When a (10-10) slab of hexagonal SrAlGe in P-6m2 (half a layer of Sr termination above Al and, on the other side, half a layer of Sr termination above Ge) is calculated with DFT (r2SCAN), the mean surface energy is 0.90 J/m² and the mean tensile surface stress averaged over directions is 0.5 N/m.
When tetragonal Sr3Cr2O6 in I4/mmm is calculated with rigid-ion Morse (force field), the lowest optical phonon at the zone centre (negative if imaginary) is 72.22 cm⁻¹.
When CaPbSe2 in P4/mmm is calculated with strained cells' stresses (r2SCAN+rVV10), the longitudinal modulus, as AMSET was given it is 95 GPa.
We ran DFT (r2SCAN) on CuIrS2 in R-3m (remark: has imaginary modes) and found that its most imaginary phonon frequency is -17 cm-1 and its highest phonon frequency is 469 cm-1.
We ran r2SCAN+rVV10 on a CuAlO2(01-12) (R-3m)/Ca4P2O(001) (I4/mmm) junction and found that its work of separation is 0.835 J/m², its shortest distance across is 2.24 Å and its interface dipole is 0.643 eV.
We ran r2SCAN+U+rVV10 on monoclinic NH4Co(HCO2)Cl2 in C2/c and found that its net magnetic moment is 0.00 μB per atom.
When tetragonal ordered Ba0.5Sr0.5HCl in P4mm is calculated with DFT (r2SCAN), the calculated band gap is 4.16 eV.
We ran DFT (r2SCAN) on ZnGaON in Pmc21 and found that its refractive indices for light polarised (along a) is 2.255, its refractive indices for light polarised (along b) is 2.227 and its refractive indices for light polarised (along c) is 2.265.
When tetragonal Nb4SiSeS3 in I4/mcm is calculated with DFT (r2SCAN), the formation energy is -1.04 eV per atom.
We ran hybrid DFT (HSE06) on triclinic La12Sn5S28 in P1 and found that its calculated band gap is 2.41 eV.
When BaMg2Ag3 in P6/mmm is calculated with PET-OMat-S (machine-learned potential), the highest zone-centre vibration of the computed cell is 249.1 cm⁻¹.
We ran r2SCAN+U on ponomarevite (K4Cu4OCl10) and found that its field gradient Vzz (O) is 2.53 ×10²¹ V/m², its field gradient's asymmetry (O) is 0.33, its quadrupole coupling size (O) is 1.56 MHz and its highest NQR line (O) is 0.460 MHz.
When holes in CuHg2AlTe4 in Pmn21 is calculated with r2SCAN+SOC (remark: The undoped crystal's own electrons and holes change the coefficient by 10 μV/K or more up to 10¹⁸ per cm³ at 600 K and up to 10¹⁹ at 900 K, and the second set's often at heavier doping and lower temperature too. Those values, of which some even have their sign reversed, hang on the gap, and on giving electrons and holes the same relaxation time. r2SCAN usually makes a gap too narrow. HSE06 gives these bands a gap of 0.80 eV), the highest power factor over relaxation time (600 K) is 13 ×10¹⁰ W/(m K² s) and the highest power factor over relaxation time (900 K) is 21 ×10¹⁰ W/(m K² s).
We ran HSE12s on the (010) surface of Sc5MoN6 in C2/m (4.7 Å film) and found that its calculated band gap is 0.00 eV.
When tetragonal Cu5InP in P4/mmm is calculated with DFT (r2SCAN), the volume is 13.7 Å³ per atom.
When Sn3S5 in Pnma is calculated with r2SCAN+rVV10, the formation energy is -0.49 eV per atom.
When monoclinic Sn4SiS6 in Cc is calculated with r2SCAN+rVV10 (remark: elastically unstable), the elastic constant (C44) is 9.9 GPa, the elastic constant (C55) is 6.4 GPa, the elastic constant (C66) is 1.6 GPa, the elastic constant (C15) is -2.0 GPa, the elastic constant (C25) is 3.9 GPa and the elastic constant (C35) is 6.5 GPa.
When rhombohedral Sc2(SO4)3 in R-3c is calculated with hybrid DFT (HSE06), the calculated band gap is 6.55 eV.
When tetragonal ordered Pd3In0.5Al0.5 in P4/mmm is calculated with DFT (r2SCAN), the interband ε2 (0.5 eV) is 34, the interband ε2 (0.75 eV) is 23, the interband ε2 (1 eV) is 23, the interband ε2 (1.25 eV) is 25, the interband ε2 (1.5 eV) is 26 and the interband ε2 (2 eV) is 32.
When rhombohedral ordered Hg0.5Cd0.5Te in R3m (absolute temperature 300 K) is calculated with r2SCAN+rVV10, the cubic forces at classical thermal displacements percent of harmonic is 26, the four phonon percent of heat carrying phonons scattering is 46 and the tunnelling percent of conductivity is 7.
We ran DFT (r2SCAN) on the (311) surface of Y2MgSe4 in Fd-3m and found that its surface energy is 0.68 J/m².
When a (112) slab of tetragonal SrRuO4 in I41/a (O termination above O, from the bulk band edges) is calculated with DFT (r2SCAN), the surface ionization energy is 5.45 eV.
When the point defect Al(Zr) in orthorhombic KCuZrS3 in Cmcm is calculated with r2SCAN with HSE06 band edges, the transition level above valence band (0/-1) is 0.01 eV and the transition level below conduction band (0/-1) is 1.48 eV.
When a (100) slab of orthorhombic BeHgZnS3 in Imm2 (7.4 Å thick film) is calculated with hybrid DFT (HSE06), the surface electron affinity is 3.75 eV.